First-principles data

When V5Mo in No. 12 is calculated with r2SCAN+rVV10, the volume of the conventional unit cell (12 atoms) is 162.3 Å³.

We ran DFT-r2SCAN on Ba2Mg3Si in No. 166 and found that its cell volume V (hexagonal axes) is 533.4 Å³ and its number of atoms in the cell is 18.

We ran DFT-r2SCAN on LiBS2 (lithium metathioborate) in No. 69 and found that its unit cell volume (32 atoms) is 707.2 Å³.

We ran PET-OMat-S (machine-learned potential) on In3Al2GaP3As3 in No. 157 and found that its volume of the conventional unit cell is 300.0 Å³, its number of formula units Z is 1 and its volume per atom is 25.00 Å³.

We ran DFT-PBE on V4AgAl11 in P4mm and found that its unit cell volume (16 atoms) is 240.3 Å³ and its volume per atom is 15.02 Å³.

When YOI in P4/nmm is calculated with MACE-MPA-0+D3(BJ) (machine-learned potential), the volume of the unit cell (6 atoms) is 143.3 Å³.

When SrPbAl2O6 in No. 225 is calculated with PBEsol+D3(BJ), the cell volume is 419.1 Å³, the number of atoms in the cell is 40 and the volume per atom is 10.48 Å³.

When ZnNi3B4O10 in P1 is calculated with r2SCAN+U, the volume of the unit cell (Z = 1) is 169.6 Å³ and the volume per atom is 9.420 Å³.

When ordered PbZr0.5Ti0.5O3 in No. 123 is calculated with DFT-PBEsol, the cell volume V (10 atoms) is 131.9 Å³ and the volume per atom is 13.19 Å³.

We ran DFT (LDA) on SnGeO4 in No. 65 and found that its unit cell volume is 126.5 Å³ and its number of formula units Z is 2.

We ran DFT-PBE on YLiOTe in P3m1 and found that its cell volume is 86.12 Å³ and its number of atoms in the cell is 4.

When CeAg3I2Br6 in No. 12 is calculated with r2SCAN+rVV10, the unit cell volume (24 atoms) is 732.0 Å³ and the volume per atom is 30.50 Å³.

We ran AM05 on Fe (iron) in No. 225 (remark: doubtful) and found that its volume of the conventional unit cell (4 atoms) is 39.23 Å³ and its volume per atom is 9.807 Å³.

When BAl6Sb6As in No. 160 is calculated with DFT-PBEsol, the cell volume (hexagonal axes) is 1119 Å³ and the number of formula units Z is 3.

When Mn2Ni3 in No. 166 is calculated with MEAM (force field), the cell volume V (hexagonal axes) is 173.2 Å³, the number of atoms in the cell is 15 and the volume per atom is 11.54 Å³.

When Mg2Pd2Zn in No. 71 is calculated with DFT-r2SCAN, the unit cell volume is 170.6 Å³, the number of atoms in the cell is 10 and the volume per atom is 17.06 Å³.

When In2AlGaP2As2 in No. 3 is calculated with DFT-PBEsol, the volume of the conventional unit cell is 191.9 Å³ and the number of formula units Z is 1.

We ran DFT-PBEsol on Ca2SnSb in Amm2 and found that its unit cell volume is 231.3 Å³, its number of atoms in the cell is 8 and its volume per atom is 28.91 Å³.

We ran r2SCANh on NaSbO2 (sodium antimonite) in No. 15 and found that its volume of the conventional unit cell is 246.7 Å³ and its number of formula units Z is 4.

We ran DFT-HSE06 on NaNiO6I in No. 149 and found that its unit cell volume is 110.4 Å³ and its number of atoms in the cell is 9.

We ran r2SCAN+rVV10 on AgGaSiSe4 in No. 82 and found that its volume of the unit cell (14 atoms) is 348.6 Å³.

We ran SevenNet-0 (machine-learned potential) on SrAgFeO3 in No. 10 and found that its volume of the conventional unit cell (Z = 2) is 188.2 Å³ and its volume per atom is 15.68 Å³.

When TaNbN2 in No. 187 is calculated with DFT-PBE, the cell volume V is 43.74 Å³ and the number of formula units Z is 1.

We ran PET-OMat-S (machine-learned potential) on NbW2 in No. 69 and found that its unit cell volume is 201.3 Å³ and its number of atoms in the cell is 12.

We ran r2SCAN+U on Fr2PuO5 in No. 123 and found that its conventional cell volume is 202.3 Å³ and its number of formula units Z is 1.

When In2NSb in No. 115 is calculated with DFT-r2SCAN, the conventional cell volume (4 atoms) is 95.81 Å³ and the volume per atom is 23.95 Å³.

When YSc4GaN6 in No. 5 is calculated with SevenNet-l3i5 (machine-learned potential), the cell volume V is 285.5 Å³ and the number of formula units Z is 2.

We ran DFT-r2SCAN on Y5SbSe4 in No. 71 and found that its unit cell volume is 502.2 Å³ and its number of formula units Z is 2.

When Pt2Cu in I4/mmm is calculated with LDA+SOC, the volume of the conventional unit cell (Z = 2) is 81.15 Å³.

When Ti6CSb2 in Fm-3m is calculated with DFT-PBEsol, the unit-cell volume (36 atoms) is 565.9 Å³ and the volume per atom is 15.72 Å³.

We ran OFR2 on Ti6Si2As in No. 189 and found that its unit cell volume (9 atoms) is 140.0 Å³ and its volume per atom is 15.56 Å³.

When B2 strontium oxide is calculated with MACE-MPA-0+D3(BJ) (machine-learned potential), the unit cell volume is 30.48 Å³ and the number of atoms in the cell is 2.